DFT results

Compound & Space group & Method & Result \\
\hline
Mo$_2$CrSe$_4$S$_2$ & Pc & r2SCAN+rVV10 & volume of the conventional unit cell (18 atoms) 349.7 Å³ \\
Pt$_4$S$_3$Se$_5$ & Cm & HSE06+D3 & volume of the conventional unit cell 477.0 Å³; number of formula units Z 2 \\
Zn$_4$OTe$_3$ & P$\bar{4}$3m & DFT-r2SCAN & volume of the conventional unit cell (Z = 1) 187.5 Å³ \\
Zn$_4$CdLi$_3$Pd$_4$Ba$_4$ & R3m & DFT-r2SCAN & volume of the conventional unit cell (hexagonal axes) 1201 Å³; number of atoms in the cell 48 \\
ZnAg$_4$Sr & P$\bar{6}$m2 & MACE-MPA-0 (machine-learned potential) & volume of the conventional unit cell (Z = 1) 132.6 Å³ \\
WMoSe4 & Cm & HSE06+D3 & volume of the conventional unit cell 243.0 Å³; number of atoms in the cell 12 \\
Cr$_2$NiCdO$_6$ & P1 & PBE+U & volume of the conventional unit cell 109.4 Å³; number of formula units Z 1 \\
CsICl$_6$ & R$\bar{3}$m & DFT-PBEsol & volume of the conventional unit cell (hexagonal axes) 760.5 Å³; number of atoms in the cell 24 \\
NaKB$_2$S$_4$ & P$\bar{1}$ & r2SCAN+rVV10 & volume of the conventional unit cell 320.0 Å³; number of formula units Z 2 \\
Sn$_3$Si$_5$ & P$\bar{4}$3m & GFN1-xTB (tight binding) & volume of the conventional unit cell 204.7 Å³; number of formula units Z 1; volume per atom 25.59 Å³ \\
Ni$_2$IrFe$_3$B$_6$ & Amm2 & DFT-PBE & volume of the conventional unit cell (24 atoms) 202.3 Å³ \\
Cr$_2$BeSe$_4$ & Fd$\bar{3}$m & DFT-r2SCAN & volume of the conventional unit cell 1072 Å³; number of atoms in the cell 56 \\
Zn$_3$Au$_3$Pt$_{10}$ & P4/mmm & DFT-r2SCAN & volume of the conventional unit cell 490.6 Å³; number of formula units Z 2 \\
ScRuP & P-62m & DFT-PBEsol & volume of the conventional unit cell 131.3 Å³; number of formula units Z 3 \\
In$_2$SiS & R$\bar{3}$m & HSE03 & volume of the conventional unit cell (hexagonal axes) 262.2 Å³; number of formula units Z 3; volume per atom 21.85 Å³ \\
sodium hexafluorozirconate (Na$_2$ZrF$_6$) & Pmn2$_1$ & DFT-r2SCAN & volume of the conventional unit cell 233.1 Å³; number of formula units Z 2 \\